Simulation summary

compound  symmetry  functional  total spin moment per formula unit [μB]
AgCoLa4  C2/c  r2SCAN  0.70
PtRuNiU  Pmmm  r2SCAN  0.34